Computed values

According to N12, Cd2CoHgTe4 (Pmm2) has a maximum site-projected spin moment of 1.955 μ_B.

At the r2SCAN+rVV10 level, Cd2ZnTe2Se (Cmc21) shows a crystallographic density D_x of 5.74 g/cm³, an E_hull (compound itself excluded from the hull) of 30 meV per atom and a cohesive energy E_c of 2.60 eV atom⁻¹.

At the r2SCAN+rVV10 shifted to the HSE06 gap level, C8H7BrN4 (Pca21) shows a refractive index n along [100] at λ = 589 nm of 1.90, a refractive index along the b axis at 589 nm of 1.60 and an index of refraction along c at a wavelength of 589 nm of 2.11.

At the r2SCAN meta-GGA level, Re on the Hf site (Re_Hf) in HfSiO4 glass (mean of the individual site values) (remark: the same calculation in HSE06 failed its lab check; a learned potential made the glass) shows a (3+/2+) CTL above the VBM of 0.57 eV, a (2+/+) CTL above the VBM of 1.54 eV, a (+/0) CTL above the VBM of 2.12 eV, a (0/−) CTL above the VBM of 3.25 eV and a (2+/0) CTL above the VBM of 1.83 eV.

At the GGA-PBE level, β-ferrous sulfate shows a calculated min. direct gap of 0.33 eV.

According to r2SCAN meta-GGA, GeSbTi (P4/nmm, no. 129) has a DOS at E_F with SOC of 0.41 per eV per atom.

At the r2SCAN meta-GGA level, the Y-Ir-Al compound Y6Ir5Al7 (P63/mcm, no. 193) shows a L* of 77, a CIE 1976 a* coordinate of -1, a color parameter b* of 6 and a C*_ab of 7.

At the r2SCAN meta-GGA level, Pd8AlTe2 (palladium aluminum telluride) (C2/m, no. 12) shows a principal component of the electric field gradient at the aluminum site of 1.82 ×10²¹ V/m², an asymmetry parameter η of the Al EFG tensor of 0.71, an absolute value of eQV_zz/h at the aluminum nucleus of 6.46 MHz, a frequency of the uppermost Al NQR line of 1.79 MHz, a principal component of the electric field gradient at the tellurium site of 3.80 ×10²¹ V/m² and an asymmetry parameter η of the Te EFG tensor of 0.51.